First-principles data

Cl₆Na₃Rh in P-31c; r²SCAN; electron–LO-phonon coupling constant αe: 7.53; average longitudinal optical (LO) phonon energy: 25 meV
Ag5SbSe5 in C2/m; HSE; calculated band gap with SOC: 0.00 eV
AlCuGeTe₄ in I-4; r²SCAN+rVV10; one-dimensional rms displacement of Cu atoms at 298 K: 0.129 Å; one-dimensional rms displacement of Al atoms at 298 K: 0.115 Å; one-dimensional rms displacement of Ge atoms at 298 K: 0.106 Å; one-dimensional rms displacement of Te atoms at 298 K: 0.110 Å
hcp Tm in P6₃/mmc; r²SCAN; magnetic moment at the thulium sites with 4f moments omitted: 0.34 μ_B
GaInO₄Zn in P2/m, Sn(In)-Sn(In), ordered alloy phase; r²SCAN; binding energy Eb (> 0 is attractive) for (Sn(In)–Sn(In))⁺² from Sn(In)⁺¹ + Sn(In)⁺¹: -0.43 eV
Au₂Ge₂Y in I4/mmm; DFT-LDA; DOS near EF (about ±0.2 eV): 0.251 states/eV per atom
Cd2Nb2O7 in C2/m; r²SCAN; CBM effective mass: 1.44 m₀
Ba₂Pd₅Si₄ in Fmmm; r²SCAN; real relative permittivity (n² − k²) at 633 nm: -2.3; imaginary part of the relative permittivity at 633 nm: 7.7
HfS2 in Fd-3m, (111) surface, ending in half a plane of Hf over 4 S; r²SCAN; surface formation energy: 0.87 J m-2
O₁₀Te₂WY₂ in C2/c; r²SCAN; Y 4d electron count per atom (filled states): 1.1; VBM-referenced center of mass of the occupied Y 4d partial DOS: -3.29 eV; W 5d electron count per atom (filled states): 3.1; VBM-referenced center of mass of the occupied W 5d partial DOS: -4.32 eV; Te 5s electron count per atom (filled states): 1.4; VBM-referenced center of mass of the occupied Te 5s partial DOS: -7.94 eV
Ba₃Bi₄Mg₂ in C2/m; HSE; largest sphere-integrated Bi moment magnitude: 0.21 μ_B
As₂CaGa₂ in P6₃/mmc, (10-11) surface plane, top layer a half-occupied layer of CaGa₂, then Ga, from the bulk band edges; r²SCAN; surface IP: 3.29 eV